First-principles data

When orthorhombic VCoSnO₄ in Imma is calculated with PBE+U, the conventional cell volume (28 atoms) is 350.3 Å³. We ran r2SCAN+rVV10 on cubic InNi₆Y₁₂ in Im3̄ and found that its conventional cell volume is 909.3 Å³ and its number of formula units Z is 2. When orthorhombic ZnPdMg in Amm2 is calculated with r2SCAN meta-GGA, the conventional cell volume is 183.7 Å³ and the number of formula units Z is 4. When rhombohedral W₂Ba₃O₉ in R3̄c is calculated with HSE06 hybrid DFT, the conventional cell volume (hexagonal axes, Z = 6) is 1259 Å³ and the volume per atom is 14.99 Å³.